Calculated properties

1. orthorhombic Ca6CuZn2 in Immm, no. 71: r2SCAN ΔH_f -0.07 eV per atom
2. Al3BN3P in P3m1: RPA@r²SCAN ΔH_f -1.25 eV per atom
3. VF4 in P21/c: r²SCAN+rVV10 ΔH_f -3.13 eV per atom; vs measured: formation enthalpy = -335.4 kcal/mol (298 K)
4. tetragonal Rb5RhSO2 in P4/mmm, no. 123: r2SCAN ΔH_f -1.11 eV per atom
5. orthorhombic ordered Na1.5Li1.5As in Cmce, no. 64: r2SCAN ΔH_f -0.67 eV per atom
6. antiperovskite Sc3AlC: r2SCAN ΔH_f -0.69 eV per atom
7. rhombohedral Na3RhPu3S8 in R-3m, no. 166: r2SCAN ΔH_f -1.62 eV per atom
8. tetragonal Cs2MgAuAs in P4/nmm, no. 129: r2SCAN ΔH_f -0.59 eV per atom